Simulation summary

Within r2SCAN+DMFT at 600 K with J = 1.25 eV, paramagnetic, KCo4O8 [I4/m] (j: 1.25, double counting: following, bands: r2scan, kelvin: 600) is found to have a DMFT gap in the paramagnetic phase of 0.0 eV, a DMFT long-time local moment along one axis in the paramagnetic state, maximum over sites of 0.54 Bohr magnetons and a largest single-axis instantaneous local moment from dynamical mean-field theory of 1.46 Bohr magnetons.

HgAg2GeS2Te2 [C2, no. 5] was studied in HSE06, where its calculated bandgap equals 1.1 eV.

Cr2RhPt [I-4m2] was studied in r²SCAN, where its chromium 3d density of states at the Fermi energy per eV per chromium atom equals 1.06, its rhodium 4d density of states at the Fermi energy per eV per rhodium atom equals 1.06 and its platinum 5d density of states at the Fermi energy per eV per platinum atom equals 0.54.

AgTa2 [Fmmm, no. 69] was studied in rSCAN, where its mean density of states in a window of roughly ±0.2 eV centred on E_F equals 0.636 states/eV per atom and its ⟨v_F⟩ equals 4.654 10⁵ m/s.

A Hf interstitial (Hf_{i}) in CdI2-type HfS2 was studied in r2SCAN+rVV10 with HSE06 band edges (remark: further charges may be stable), where its (3+/4+) level relative to the valence band maximum equals 1.73 eV and its (3+/4+) level's depth below the conduction band minimum equals 0.13 eV.

A Mn atom occupying an In lattice site (MnIn) in InAs (12.5% Mn) was studied in r2SCAN+rVV10, where its total spin magnetic moment of the cell equals 4 Bohr magnetons and its largest on-site spin moment equals 4.098 Bohr magnetons.

TiHfSi [P4/nmm, no. 129] was studied in HISS, where its calculated bandgap equals 0.0 eV.

Within r²SCAN, the (100) SnSc2S5 surface [C2/m, no. 12] is found to have a surface ionisation energy of 6.6 eV.